PtAu₂Ga₂Sn₂ (C2/m)
functional: r2SCAN meta-GGA
energy above the convex hull: 95 meV per atom
cohesive energy: 3.78 eV/atom
D(EF): 0.36 per eV per atom
Sommerfeld constant without mass enhancement: 6.02 mJ/(mol K²)
theoretical density: 11.22 g/cm³
energy of formation including the spin-orbit interaction: -0.247 eV/atom

PdSbTe (P3m1)
functional: r2SCAN meta-GGA
energy above the convex hull: 74 meV per atom
cohesive energy: 3.27 eV/atom
D(EF): 0.44 per eV per atom
Sommerfeld constant without mass enhancement: 3.09 mJ/(mol K²)
theoretical density: 7.99 g/cm³
energy of formation including the spin-orbit interaction: -0.297 eV/atom